Computed values

- monoclinic PdS2 (palladium sulfide) (C2/c), temperature: 600, carriers: electrons, doping: 19: AMSET, without screening, in r²SCAN with spin-orbit coupling n-type Seebeck coefficient S (10¹⁹ cm⁻³, 600 K, AMSET) -362 μV K⁻¹